Calculated properties

La3Ni7B2 [R-3m] / r2SCAN / plasma frequency 3.12 eV / Fermi velocity vF (rms) 2.77 ×10⁵ m/s / electrical resistivity times electron MFP 14.9 ×10⁻¹⁶ Ω m² / ωp,min 2.89 eV / ωp,max 3.53 eV / ρ0λ along the best axis 12.3 ×10⁻¹⁶ Ω m²
RuCuGa₂ [Cmme, no. 67] / r2SCAN / plasma frequency 2.94 eV / Fermi velocity vF (rms) 3.82 ×10⁵ m/s / electrical resistivity times electron MFP 23.4 ×10⁻¹⁶ Ω m² / ωp,min 2.65 eV / ωp,max 3.31 eV / ρ0λ along the best axis 17.9 ×10⁻¹⁶ Ω m²
NH4AsO2 [P21/c] / r2SCAN+rVV10 / E above hull 0.0 meV atom⁻¹ / cohesive energy Ec 3.70 eV per atom / ρ_calc 2.81 g/cm^3
BaCu2SnS4 [P3121], F on S's site, site 6c at 0.06 0.56 0.05, in the growth that favours it most / r2SCAN with HSE06 band edges / formation energy at the VBM for charge state +1 0.88 eV / formation energy at the VBM for charge state 0 2.08 eV / formation energy at the VBM for charge state -1 2.64 eV
BaCuAgO₂ [C2/c, no. 15] / SevenNet-0 (machine-learned potential) / volume per atom 18.4 Å^3/atom
interface between NbZn₃ and β-Ga₂O₃ (100) / r2SCAN with HSE06 band edges (remark: this method failed its lab check) / n-SBH 0.39 eV / p-SBH 3.79 eV
Fe6IrPdAl8 [I4/mmm] / PBEsol / DOS near EF (about ±0.4 eV) 0.853 states/eV per atom / degree of spin polarisation around EF -48.48 % / maximum local spin moment 0.797 Bohr magnetons / orbital contribution to the magnetic moment of the most magnetic element 0.033 Bohr magnetons
RuPt [P4/mmm], +4.5% shear strain between [100] and [001] / PET-OMAD-S (machine-learned potential) / wavenumber of the lowest-lying optical phonon at the Brillouin zone centre (negative if imaginary) 145.8 cm^-1